| Crystal | Space group | Case | Method | Remark | Result |
|---|---|---|---|---|---|
| GeBi2Sb2Te7 | P-3m1 | - | LDA | doubtful: the gap is so narrow that the bands may be inverted | mean electron mass 0.09 m_e |
| hexagonal Tm5In3 | #193 | - | r2SCAN | - | mean Bader basin volume (Tm) 21.2 Å³; mean Bader basin volume (In) 38.3 Å³ |
| L10 NiPd | #123 | - | LDA | doubtful: the run may have ended in a false, metastable or unconverged electronic or spin state | density of states within about 0.4 eV of the Fermi level 1.875 states/eV per atom; largest spin moment on one atom 0.000 μB |
| tetragonal NiRh4Cu | #123 | - | r2SCAN | - | unscreened plasma energy of free electrons 6.21 eV; least unscreened plasma energy over polarisations 5.48 eV; lowest plasmon 8.73 eV; plasmonic quality −ε1/ε2 at 633 nm 0.86; sunlight absorbed by an opaque piece 22 %; daylight through a 10 nm film 13 % |
| I41/amd HfSiO4(101) on monolayer MoS2 | - | - | r2SCAN+rVV10 | this method missed its lab check | static permittivity of the film along the normal 11.5 |
| rhombohedral Ac4Ir2Se | #166 | - | r2SCAN+rVV10 | - | permittivity at 633 nm (ε1) -2.0; permittivity at 633 nm (ε2) 11 |
| orthorhombic SrSnO3 | #74 | holes | HSE06 with spin–orbit coupling | - | Seebeck coefficient at 900 K (doping 1e+18 per cm³) 821 μV/K; Seebeck coefficient at 900 K (doping 1e+19 per cm³) 623 μV/K; Seebeck coefficient at 900 K (doping 1e+20 per cm³) 424 μV/K; Seebeck coefficient at 900 K (doping 1e+21 per cm³) 229 μV/K |
| orthorhombic ScPdGe | #62 | - | r2SCAN | - | plasma frequency 3.18 eV; rms Fermi velocity 3.47 ×10⁵ m/s; resistivity times mean free path 17.8 ×10⁻¹⁶ Ω m²; lowest plasma frequency 2.58 eV; highest plasma frequency 4.04 eV; resistivity times mean free path along best axis 10.5 ×10⁻¹⁶ Ω m² |